DFT results

## trigonal silver fulminate (AgCNO) (R-3)
DFT-r2SCAN results
nearest-neighbour bond length d(C–N): 1.18 Å
nearest-neighbour bond length d(O–N): 1.23 Å
nearest-neighbour bond length d(Ag–C): 2.14 Å

## tin(II) chloride phosphate (Sn2(PO4)Cl) (Ama2)
DFT-r2SCAN results
distance to the convex hull: 0.0 meV/atom
E_coh per atom: 4.66 eV atom⁻¹
density: 4.28 g/cm^3
formation enthalpy with spin-orbit coupling: -1.834 eV atom⁻¹

## MgMnV2O6 (Cm)
r2SCAN+U results
Vzz(Mg): -1.17 ×10²¹ V/m²
(Vxx − Vyy)/Vzz at the Mg site: 0.62
absolute value of eQV_zz/h at the magnesium nucleus: 5.62 MHz
position of the highest-frequency peak in the magnesium NQR spectrum: 1.58 MHz
Vzz(Mn): 3.37 ×10²¹ V/m²
(Vxx − Vyy)/Vzz at the Mn site: 0.41

## Y2CuZnSb2O2 (P-4m2)
DFT-HSE06 results
computed E_gap: 0.0 eV

## Pd6Cu2Au (Fmmm)
DFT-r2SCAN results
D(EF): 0.92 per eV per atom

## CuHg2BS4 (I-4), Hg on Cu's site
DFT-HSE06 results
remark: further charges may be stable
ε(0/+) − Ev: 1.25 eV
Ec − ε(0/+): 0.00 eV

## Na4PbSi2Te6 (C2)
r2SCAN+rVV10 results
ΔHf: -0.7 eV atom⁻¹

## Pd3GaSn2 (Cmcm)
DFT-r2SCAN results
mean Bader atomic volume of palladium: 19.4 Å3
mean Bader atomic volume of gallium: 14.2 Å3
mean Bader atomic volume of tin: 20.2 Å3

## YHfTiIr2 (I-4m2)
DFT-r2SCAN results
mean Bader atomic volume of yttrium: 16.5 Å3
mean Bader atomic volume of hafnium: 14.7 Å3
mean Bader atomic volume of titanium: 11.0 Å3
mean Bader atomic volume of iridium: 30.0 Å3

## Sr2PdO3 (Immm)
DFT-r2SCAN results
remark: has imaginary modes
lowest phonon frequency ω_min (imaginary shown as negative): -89 cm⁻¹
ω_max: 749 cm⁻¹
ωLO,max at Γ: 724 cm⁻¹

## sulvanite-type copper vanadium telluride (P-43m)
r2SCAN + SOC results
remark: The undoped crystal's own electrons and holes change the coefficient by 10 μV/K or more up to 10¹⁸ per cm³ at 600 K and up to 10¹⁹ at 900 K, and the second set's often at heavier doping and lower temperature too. Those values hang on the gap, and on giving electrons and holes the same relaxation time. r2SCAN usually makes a gap too narrow. HSE06 gives these bands a gap of 1.00 eV
undoped Seebeck coefficient α at 600 K (scattering rate ∝ DOS): 544 uV/K
undoped Seebeck coefficient α at 900 K (scattering rate ∝ DOS): 363 uV/K

## NaAtF6 (R-3)
DFT-r2SCAN results
density: 4.38 g/cm^3

## AgInGeSe4 (I-4)
DFT-PBEsol results
remark: doubtful
εs: 13

## Cu2CdSiS4(0 1 0) (Pc)
HSE06, as a correction to r2SCAN+rVV10 results
surface IP (HSE06, most stable facet): 5.85 eV
E_vac − EC (HSE06): 3.31 eV

## Nb12ZnSn3 (Pmmm)
DFT-r2SCAN results
Vzz(Zn): -0.17 ×10²¹ V/m²
(Vxx − Vyy)/Vzz at the Zn site: 0.57
absolute value of eQV_zz/h at the zinc nucleus: 0.499 MHz
position of the highest-frequency peak in the zinc NQR spectrum: 0.142 MHz

## C4H6O2S4 (P-1)
r2SCAN + SOC results
magnitude of the valence-band spin splitting: 0.00 meV
valence-band spin-splitting coefficient α: 0.00 eV Å
conduction-band spin splitting: 0.00 meV
linear spin-splitting coefficient of the conduction band: 0.00 eV Å